At the r2SCAN level, Ti5Fe4Pd (P4/mmm, No. 123) shows a minimum Ti–Fe interatomic distance of 2.54 Å and a minimum Ti–Pd interatomic distance of 2.76 Å.
According to r2SCAN+rVV10, Au (111) on wurtzite-type BeO (10−10) (remark: this method failed a lab check: a work of adhesion's change between two substrates) has a separation work of 0.600 J/m^2, an adhesion energy Wad (capped at twice the metal's surface energy) of 0.604 J/m^2 and a Young contact angle θY of 120 °.